MgHfZr2 [R3m, rhombohedral] / r2SCAN meta-GGA / energy above the convex hull: 96 meV/atom / cohesive energy: 4.79 eV atom⁻¹ / Fermi-level density of states: 1.12 per eV per atom / bare electronic specific heat coefficient γ: 10.56 mJ/(mol K²) / calculated density: 6.93 g/cm3 / spin-orbit-corrected formation energy per atom: 0.068 eV atom⁻¹
CaFeRh [Imma, orthorhombic] / r2SCAN meta-GGA / energy above the convex hull: 87 meV/atom / cohesive energy: 4.25 eV atom⁻¹ / Fermi-level density of states: 0.76 per eV per atom / bare electronic specific heat coefficient γ: 5.34 mJ/(mol K²) / calculated density: 6.30 g/cm3
beta′-Gd2Mo3O12 / r2SCAN meta-GGA / vib. entropy (50 K): 42 J/(mol K) / vib. entropy (100 K): 128 J/(mol K) / vib. entropy (200 K): 280 J/(mol K) / vib. entropy (298 K): 398 J/(mol K) / vib. entropy (600 K): 646 J/(mol K) / vib. entropy (1000 K): 850 J/(mol K)
TiV3SSe7 [Pm, monoclinic], in the unit cell of TiMo3SSe7 / PBEsol+DMFT / Sommerfeld parameter γ: 55.86 mJ/(mol K²)
CoCu3 [P-6m2, hexagonal], (11-20) facet, 3.7 Å thick / PBEsol+DMFT / Sommerfeld parameter γ: 83.08 mJ/(mol K²)
Sc2TiSnC [P4/mmm, tetragonal] / r2SCAN meta-GGA / energy above the convex hull: 58 meV/atom / cohesive energy: 5.52 eV atom⁻¹ / Fermi-level density of states: 0.50 per eV per atom / bare electronic specific heat coefficient γ: 5.90 mJ/(mol K²) / calculated density: 5.11 g/cm3 / spin-orbit-corrected formation energy per atom: -0.798 eV atom⁻¹
Mg2Ni7Al12 [P-6] / r2SCAN meta-GGA / energy above the convex hull: 120 meV/atom / cohesive energy: 4.18 eV atom⁻¹ / Fermi-level density of states: 0.34 per eV per atom / bare electronic specific heat coefficient γ: 16.8 mJ/(mol K²) / calculated density: 4.51 g/cm3
ScVSb [Pnma, orthorhombic] / PBEsol+DMFT / Sommerfeld parameter γ: 6.438 mJ/(mol K²)
Ti3Co2Au3 [P-62m, hexagonal] / r2SCAN meta-GGA / energy above the convex hull: 36 meV/atom / cohesive energy: 4.61 eV atom⁻¹ / Fermi-level density of states: 0.56 per eV per atom / bare electronic specific heat coefficient γ: 10.56 mJ/(mol K²) / calculated density: 11.75 g/cm3 / spin-orbit-corrected formation energy per atom: -0.420 eV atom⁻¹
La6Co2Pd [P-31m, trigonal] / r²SCAN+rVV10 / energy above the convex hull: 132 meV/atom / cohesive energy: 4.51 eV atom⁻¹ / Fermi-level density of states: 1.03 per eV per atom / bare electronic specific heat coefficient γ: 21.87 mJ/(mol K²) / calculated density: 6.12 g/cm3
α-Li3BO3 / r2SCAN meta-GGA / molar heat capacity at constant volume at 50 K: 6.3 J/(mol K) / molar heat capacity at constant volume at 100 K: 30.1 J/(mol K) / molar heat capacity at constant volume at 200 K: 79.1 J/(mol K) / molar heat capacity at constant volume at 298 K: 110.6 J/(mol K) / molar heat capacity at constant volume at 600 K: 149.8 J/(mol K) / molar heat capacity at constant volume at 1000 K: 164.5 J/(mol K)
Mg2NbPd3 [P4/mmm] / r2SCAN meta-GGA / energy above the convex hull: 36 meV/atom / cohesive energy: 4.25 eV atom⁻¹ / Fermi-level density of states: 0.38 per eV per atom / bare electronic specific heat coefficient γ: 5.40 mJ/(mol K²) / calculated density: 8.10 g/cm3
CuAgAl [C2/m, monoclinic] / r2SCAN meta-GGA / energy above the convex hull: 84 meV/atom / cohesive energy: 3.53 eV atom⁻¹ / Fermi-level density of states: 0.24 per eV per atom / bare electronic specific heat coefficient γ: 1.68 mJ/(mol K²) / calculated density: 7.59 g/cm3
Co3NiP2 [Pmc2_1, orthorhombic] / r2SCAN meta-GGA / energy above the convex hull: 34 meV/atom / cohesive energy: 4.72 eV atom⁻¹ / Fermi-level density of states: 0.34 per eV per atom / bare electronic specific heat coefficient γ: 4.86 mJ/(mol K²) / calculated density: 7.77 g/cm3
amorphous Al24.3Si16.2O41.1N18.5 / r²SCAN+rVV10 (remark: a learned potential made the glass) / vibrational contribution to the entropy at 300 K: 1.48 k_B per atom / zero-point energy (ZPE): 98.9 meV/atom
Pd5AuP [P4/mmm, tetragonal] / r2SCAN meta-GGA / energy above the convex hull: 0.0 meV/atom / cohesive energy: 4.24 eV atom⁻¹ / Fermi-level density of states: 0.43 per eV per atom / bare electronic specific heat coefficient γ: 7.00 mJ/(mol K²) / calculated density: 11.77 g/cm3 / spin-orbit-corrected formation energy per atom: -0.344 eV atom⁻¹
ZnCl2 [P42/nmc] / r²SCAN+rVV10 / molar heat capacity at constant volume at 50 K: 25.8 J/(mol K) / molar heat capacity at constant volume at 100 K: 45.9 J/(mol K) / molar heat capacity at constant volume at 200 K: 63.9 J/(mol K) / molar heat capacity at constant volume at 298 K: 69.3 J/(mol K) / molar heat capacity at constant volume at 600 K: 73.5 J/(mol K) / molar heat capacity at constant volume at 1000 K: 74.4 J/(mol K) [observed: ZnCl2 (phase not stated): heat capacity = 71.3 J/(mol K) (298 K)]
V [Im-3m, cubic] / PBEsol+DMFT / Sommerfeld parameter γ: 5.552 mJ/(mol K²) [observed: Sommerfeld coefficient = 9.82 mJ/(mol K²)]
Mn5CuAl6 [Cmmm, orthorhombic] / r2SCAN meta-GGA / energy above the convex hull: 11 meV/atom / cohesive energy: 3.77 eV atom⁻¹ / Fermi-level density of states: 0.38 per eV per atom / bare electronic specific heat coefficient γ: 10.7 mJ/(mol K²) / calculated density: 5.03 g/cm3
Mg2Pd3Zn6 [P-1] / r2SCAN meta-GGA / energy above the convex hull: 57 meV/atom / cohesive energy: 2.63 eV atom⁻¹ / Fermi-level density of states: 0.23 per eV per atom / bare electronic specific heat coefficient γ: 6.1 mJ/(mol K²) / calculated density: 7.78 g/cm3
ordered Al2CS0.5Se0.5 [I-4, tetragonal] / PET-OMAD-S (machine-learned potential) / lowest Γ-point phonon frequency excluding acoustic modes (imaginary reported as negative): 157.2 cm⁻¹ / isotropically averaged linear thermal expansion coefficient (TEC) at 300 K: 4.813 10⁻⁶/K / overall Grueneisen parameter (T = 300 K): 0.792 / Cp at 300 K: 75.76 J/(mol K) / entropy at 298.15 K: 72.80 J/(mol K)
amorphous Ni63B37 / r2SCAN meta-GGA (remark: a learned potential made the glass) / DOS(EF): 0.43 per eV per atom / unrenormalized Sommerfeld coefficient γ: 1.2 ×10⁻⁴ k_B/K per atom
Sc2Ir3Ga [P-3m1, trigonal] / r2SCAN meta-GGA / energy above the convex hull: 12 meV/atom / cohesive energy: 6.32 eV atom⁻¹ / Fermi-level density of states: 0.04 per eV per atom / bare electronic specific heat coefficient γ: 0.54 mJ/(mol K²) / calculated density: 13.13 g/cm3 / spin-orbit-corrected formation energy per atom: -0.920 eV atom⁻¹
HfSnS2 [R-3m, rhombohedral] / r2SCAN meta-GGA / energy above the convex hull: 144 meV/atom / cohesive energy: 5.09 eV atom⁻¹ / Fermi-level density of states: 0.46 per eV per atom / bare electronic specific heat coefficient γ: 4.32 mJ/(mol K²) / calculated density: 6.32 g/cm3 / spin-orbit-corrected formation energy per atom: -1.205 eV atom⁻¹
Co2Ni3Al2 [C2/m], (110) surface, 9.8 Å film / PBEsol+DMFT / Sommerfeld parameter γ: 63.882 mJ/(mol K²)
Sr3Mg7Zn4 [C2/m] / r2SCAN meta-GGA / energy above the convex hull: 24 meV/atom / cohesive energy: 1.79 eV atom⁻¹ / Fermi-level density of states: 0.57 per eV per atom / bare electronic specific heat coefficient γ: 18.9 mJ/(mol K²) / calculated density: 3.28 g/cm3
Ca3Au4Ga7 [C2/m, monoclinic] / r2SCAN meta-GGA / energy above the convex hull: 23 meV/atom / cohesive energy: 3.42 eV atom⁻¹ / Fermi-level density of states: 0.33 per eV per atom / bare electronic specific heat coefficient γ: 10.9 mJ/(mol K²) / calculated density: 8.47 g/cm3 / spin-orbit-corrected formation energy per atom: -0.593 eV atom⁻¹
Ag2CuGeTe4 [I-4, tetragonal] / r²SCAN+rVV10 / energy above the convex hull: 15 meV/atom / cohesive energy: 3.13 eV atom⁻¹ / Fermi-level density of states: 0.59 per eV per atom / bare electronic specific heat coefficient γ: 11.12 mJ/(mol K²) / calculated density: 6.21 g/cm3 / spin-orbit-corrected formation energy per atom: -0.065 eV atom⁻¹
NiSn2 [I4/mcm, tetragonal] / PBEsol+DMFT / Sommerfeld parameter γ: 3.552 mJ/(mol K²)
Pd2PtSb [P4/mmm] / r2SCAN meta-GGA / energy above the convex hull: 86 meV/atom / cohesive energy: 4.40 eV atom⁻¹ / Fermi-level density of states: 0.79 per eV per atom / bare electronic specific heat coefficient γ: 7.44 mJ/(mol K²) / calculated density: 13.44 g/cm3 / spin-orbit-corrected formation energy per atom: -0.270 eV atom⁻¹
Sc9Al3O2 [P-3m1, trigonal] / r²SCAN, quasi-harmonic to first order, at constant pressure, with the electrons' part, if any / r2SCAN-calculated heat capacity Cp at 300 K: 325 J/(mol K)
Pt7Ga3 [C2/m, monoclinic] / r2SCAN meta-GGA / energy above the convex hull: 18 meV/atom / cohesive energy: 5.35 eV atom⁻¹ / Fermi-level density of states: 0.34 per eV per atom / bare electronic specific heat coefficient γ: 7.9 mJ/(mol K²) / calculated density: 17.48 g/cm3 / spin-orbit-corrected formation energy per atom: -0.481 eV atom⁻¹